DFT results

With DFT (r2SCAN), we obtain for CrMo2N3 (space group #187) a unit cell volume (6 atoms) of 56.76 Å³.
With DFT (r2SCAN), we obtain for I6K2PbSr (space group #225) a unit cell volume (40 atoms) of 2073 Å³.
With AM05, we obtain for Ta2Hf2MoP5 (space group P-6m2) a unit cell volume of 159.2 Å³ and a number of atoms in the cell of 10.
Calculations on AsIn with PBE+D3(BJ) yield a unit cell volume of 231.2 Å³ and a number of formula units Z of 4.
With optB86b-vdW, we obtain for CaO6P2 (space group #12) a unit cell volume (18 atoms) of 236.8 Å³.
With DFT-PBEsol, we obtain for Ge2N8SiSn3 (space group #6) a unit cell volume of 194.9 Å³ and a number of atoms in the cell of 14.
Calculations on CaGa2 (space group #194) with DFT (r2SCAN) yield a unit cell volume (Z = 2) of 125.9 Å³.
With DFT (r2SCAN), we obtain for ordered Hf0.25Ti0.75N (space group #65) a unit cell volume of 161.1 Å³, a number of atoms in the cell of 16 and a volume per atom of 10.07 Å³.